{"formula": "Ba3CaPt2", "sg": "C2/m", "xc": "r2SCAN+rVV10", "elastic constant (C44) [GPa]": 7.7, "elastic constant (C55) [GPa]": 7.3, "elastic constant (C66) [GPa]": 9.8, "elastic constant (C15) [GPa]": 3.6, "elastic constant (C25) [GPa]": 2.2, "elastic constant (C35) [GPa]": 7.0}
{"formula": "La4GePSe2", "sg": "No. 10", "xc": "r2SCAN+rVV10", "elastic constant (C11) [GPa]": 124, "elastic constant (C12) [GPa]": 37.9, "elastic constant (C13) [GPa]": 51.0, "elastic constant (C22) [GPa]": 125, "elastic constant (C23) [GPa]": 51.7, "elastic constant (C33) [GPa]": 105}
{"formula": "Ba2Zn4Ge3Bi", "sg": "No. 115", "xc": "r2SCAN", "elastic constant (C11) [GPa]": 84.6, "elastic constant (C12) [GPa]": 47.3, "elastic constant (C13) [GPa]": 35.7, "elastic constant (C33) [GPa]": 99.6, "elastic constant (C44) [GPa]": 34.9, "elastic constant (C66) [GPa]": 33.8}
{"formula": "Mg8PtAg2", "sg": "No. 12", "xc": "r2SCAN", "elastic constant (C11) [GPa]": 82.7, "elastic constant (C12) [GPa]": 21.2, "elastic constant (C13) [GPa]": 36.8, "elastic constant (C22) [GPa]": 109, "elastic constant (C23) [GPa]": 44.3, "elastic constant (C33) [GPa]": 99.4}
{"formula": "ZrNiZn4", "sg": "No. 51", "xc": "r2SCAN", "elastic constant (C44) [GPa]": 49.6, "elastic constant (C55) [GPa]": 64.0, "elastic constant (C66) [GPa]": 101}
{"formula": "Ni2HfSn", "sg": "P63/mmc", "xc": "r2SCAN", "elastic constant (C11) [GPa]": 281, "elastic constant (C12) [GPa]": 134, "elastic constant (C13) [GPa]": 104, "elastic constant (C33) [GPa]": 252, "elastic constant (C44) [GPa]": 77.2}
{"formula": "MnTi(SO4)3", "sg": "R3c", "xc": "r2SCAN+U and HSE06", "elastic constant (C11) [GPa]": 77.0, "elastic constant (C12) [GPa]": 23.8, "elastic constant (C13) [GPa]": 69.0, "elastic constant (C33) [GPa]": 148, "elastic constant (C44) [GPa]": 57.8, "elastic constant (C14) [GPa]": -16.7}
{"formula": "Ag2Te2S", "sg": "No. 12", "xc": "r2SCAN+rVV10", "elastic constant (C44) [GPa]": 7.0, "elastic constant (C55) [GPa]": 17.7, "elastic constant (C66) [GPa]": 4.3, "elastic constant (C15) [GPa]": 3.3, "elastic constant (C25) [GPa]": -4.8, "elastic constant (C35) [GPa]": 8.9}
{"formula": "Ca2Au3Si", "sg": "No. 8", "xc": "r2SCAN", "elastic constant (C44) [GPa]": 32.9, "elastic constant (C55) [GPa]": 33.4, "elastic constant (C66) [GPa]": 26.2, "elastic constant (C15) [GPa]": 8.0, "elastic constant (C25) [GPa]": 16.1, "elastic constant (C35) [GPa]": 7.2}
{"formula": "La2Rh2Al", "sg": "Cmce", "xc": "r2SCAN", "elastic constant (C11) [GPa]": 146, "elastic constant (C12) [GPa]": 56.6, "elastic constant (C13) [GPa]": 56.0, "elastic constant (C22) [GPa]": 86.9, "elastic constant (C23) [GPa]": 90.0, "elastic constant (C33) [GPa]": 132}
{"formula": "Ni8Al", "sg": "No. 139", "xc": "r2SCAN", "elastic constant (C11) [GPa]": 379, "elastic constant (C12) [GPa]": 83.1, "elastic constant (C13) [GPa]": 170, "elastic constant (C33) [GPa]": 290, "elastic constant (C44) [GPa]": 144, "elastic constant (C66) [GPa]": 57.5}
{"formula": "Rb2MnU3O11", "sg": "No. 167", "xc": "r2SCAN+U", "elastic constant (C11) [GPa]": 197, "elastic constant (C12) [GPa]": 124, "elastic constant (C13) [GPa]": 52.8, "elastic constant (C33) [GPa]": 141, "elastic constant (C44) [GPa]": 44.1, "elastic constant (C14) [GPa]": -0.9}
{"formula": "NaLi3BaB6O12", "sg": "R-3", "xc": "r2SCAN", "elastic constant (C11) [GPa]": 119, "elastic constant (C12) [GPa]": 48.6, "elastic constant (C13) [GPa]": 39.1, "elastic constant (C33) [GPa]": 111, "elastic constant (C44) [GPa]": 36.9, "elastic constant (C14) [GPa]": -7.5}
{"formula": "PtP2S6", "sg": "No. 5", "xc": "r2SCAN+rVV10", "elastic constant (C11) [GPa]": 116, "elastic constant (C12) [GPa]": 30.9, "elastic constant (C13) [GPa]": 5.8, "elastic constant (C22) [GPa]": 117, "elastic constant (C23) [GPa]": 6.2, "elastic constant (C33) [GPa]": 34.9}
{"formula": "Na(CH4ON2)Cl·H2O", "sg": "No. 5", "xc": "r2SCAN+rVV10 and r2SCAN", "elastic constant (C46) [GPa]": -3.7}
{"formula": "SrCo(CO3)2", "sg": "No. 2", "xc": "r2SCAN+U", "elastic constant (C44) [GPa]": 32.0, "elastic constant (C55) [GPa]": 31.5, "elastic constant (C66) [GPa]": 51.3, "elastic constant (C14) [GPa]": -19.2, "elastic constant (C15) [GPa]": 14.3, "elastic constant (C16) [GPa]": 1.5}
{"formula": "Ca2PdNbO6", "sg": "No. 11", "xc": "r2SCAN", "elastic constant (C46) [GPa]": 1.6}
{"formula": "copper(II) hexafluorotitanate", "sg": "No. 2", "xc": "r2SCAN", "elastic constant (C11) [GPa]": 56.4, "elastic constant (C12) [GPa]": -12.1, "elastic constant (C13) [GPa]": 22.9, "elastic constant (C22) [GPa]": 44.9, "elastic constant (C23) [GPa]": 22.5, "elastic constant (C33) [GPa]": 88.5}
{"formula": "UCoSn", "sg": "No. 189", "xc": "r2SCAN", "elastic constant (C11) [GPa]": 170, "elastic constant (C12) [GPa]": 64.4, "elastic constant (C13) [GPa]": 81.7, "elastic constant (C33) [GPa]": 185, "elastic constant (C44) [GPa]": 69.0}
{"formula": "Mg7Pd2Zn", "sg": "No. 156", "xc": "r2SCAN", "elastic constant (C11) [GPa]": 91.8, "elastic constant (C12) [GPa]": 45.4, "elastic constant (C13) [GPa]": 32.9, "elastic constant (C33) [GPa]": 92.4, "elastic constant (C44) [GPa]": 19.2, "elastic constant (C14) [GPa]": 0.8}
{"formula": "Tb3FeAlS7", "sg": "P63", "xc": "r2SCAN", "elastic constant (C11) [GPa]": 111, "elastic constant (C12) [GPa]": 44.1, "elastic constant (C13) [GPa]": 47.9, "elastic constant (C33) [GPa]": 109, "elastic constant (C44) [GPa]": 37.4}
{"formula": "C16H20MnN6O8", "sg": "P-1", "xc": "r2SCAN+rVV10", "elastic constant (C24) [GPa]": -2.6, "elastic constant (C25) [GPa]": 1.5, "elastic constant (C26) [GPa]": -8.5, "elastic constant (C34) [GPa]": 0.2, "elastic constant (C35) [GPa]": -12.0, "elastic constant (C36) [GPa]": -3.2}
{"formula": "Sm2Mo2C3", "sg": "No. 12", "xc": "r2SCAN", "elastic constant (C44) [GPa]": 57.4, "elastic constant (C55) [GPa]": 66.3, "elastic constant (C66) [GPa]": 80.3, "elastic constant (C15) [GPa]": -29.5, "elastic constant (C25) [GPa]": 6.5, "elastic constant (C35) [GPa]": 7.4}
{"formula": "Sr4Pt2Ga3", "sg": "No. 12", "xc": "r2SCAN", "elastic constant (C44) [GPa]": 21.8, "elastic constant (C55) [GPa]": 21.2, "elastic constant (C66) [GPa]": 27.5, "elastic constant (C15) [GPa]": -0.7, "elastic constant (C25) [GPa]": -4.9, "elastic constant (C35) [GPa]": 8.3}
{"formula": "MnCoAs", "sg": "No. 62", "xc": "r2SCAN", "elastic constant (C11) [GPa]": 142, "elastic constant (C12) [GPa]": 37.5, "elastic constant (C13) [GPa]": 45.9, "elastic constant (C22) [GPa]": 168, "elastic constant (C23) [GPa]": 65.5, "elastic constant (C33) [GPa]": 236}
{"formula": "WFe5Si4", "sg": "P4/mmm", "xc": "r2SCAN", "elastic constant (C11) [GPa]": 457, "elastic constant (C12) [GPa]": 96.2, "elastic constant (C13) [GPa]": 154, "elastic constant (C33) [GPa]": 468, "elastic constant (C44) [GPa]": 152, "elastic constant (C66) [GPa]": 130}
{"formula": "Ag4TiTe4", "sg": "No. 121", "xc": "r2SCAN+rVV10", "elastic constant (C11) [GPa]": 60.0, "elastic constant (C12) [GPa]": 36.0, "elastic constant (C13) [GPa]": 38.9, "elastic constant (C33) [GPa]": 59.0, "elastic constant (C44) [GPa]": 10.9, "elastic constant (C66) [GPa]": 20.1}
{"formula": "Ag5OF5", "sg": "No. 12", "xc": "r2SCAN", "elastic constant (C46) [GPa]": -0.2}
{"formula": "BaSrMg2Ge2", "sg": "No. 99", "xc": "r2SCAN", "elastic constant (C11) [GPa]": 88.2, "elastic constant (C12) [GPa]": 11.8, "elastic constant (C13) [GPa]": 24.7, "elastic constant (C33) [GPa]": 55.8, "elastic constant (C44) [GPa]": 25.9, "elastic constant (C66) [GPa]": 37.3}
{"formula": "Hg3ZrSe2Br6", "sg": "No. 14", "xc": "r2SCAN+rVV10", "elastic constant (C11) [GPa]": 35.9, "elastic constant (C12) [GPa]": 18.7, "elastic constant (C13) [GPa]": 15.4, "elastic constant (C22) [GPa]": 35.9, "elastic constant (C23) [GPa]": 18.9, "elastic constant (C33) [GPa]": 48.0}
{"formula": "C4H12Br4CuN2", "sg": "No. 15", "xc": "r2SCAN+rVV10", "elastic constant (C11) [GPa]": 32.5, "elastic constant (C12) [GPa]": 17.1, "elastic constant (C13) [GPa]": 12.5, "elastic constant (C22) [GPa]": 19.4, "elastic constant (C23) [GPa]": 11.0, "elastic constant (C33) [GPa]": 23.6}
{"formula": "V3Sn", "sg": "No. 63", "xc": "r2SCAN", "elastic constant (C44) [GPa]": 40.6, "elastic constant (C55) [GPa]": 79.1, "elastic constant (C66) [GPa]": 83.2}